{"compound": "Ge1 Nb2", "space_group": "Pnma, No. 62", "method": "r2SCAN", "M_tot per f.u. [μB]": 0.00}
{"compound": "CuSn3O4", "space_group": "I4mm", "method": "rev-vdW-DF2", "net moment [μB/formula unit]": 0.39}
{"compound": "Br12 Pu7 Sb1", "space_group": "R3̄, No. 148", "method": "r²SCAN+U", "net magnetic moment [μB per formula unit]": 41.0}
{"compound": "Cu7 Pd2 Te12", "space_group": "P3̄1m, No. 162", "method": "r²SCAN+rVV10", "total spin moment [μB per formula unit]": 0.00}